r2SCAN+U run on CaCe2NdAl3SiO12 [C2/c] finished: conventional cell volume (80 atoms) = 829.6 Å³
PBE+D3(BJ) run on ordered W₀.₅Mo₀.₅Se₂ [P3̄m1] finished: unit cell volume (12 atoms) = 237.8 Å³